Q: What does r2SCAN give for InNb₃C (#63)?
A: The bulk modulus K is 163 GPa.

Task: estimate the r2SCAN result for GaCuMn₂ (#123).
Answer: bulk modulus K 104 GPa

Task: estimate the r2SCAN result for SnSc₆As₂S₃ (#12).
Answer: bulk modulus K 88 GPa

Q: What does r2SCAN give for Ga₂Pd₃Ni₃ (#47)?
A: The bulk modulus K is 184 GPa.